We ran HSE on cubic spinel CaFe₂O₄ and found that its max abs(m) in Fe atomic spheres is 4.07 μB. Experiment gives CaFe2O4 (Pnma) an ordered moment of 4 μB (for Fe, 4.2 K).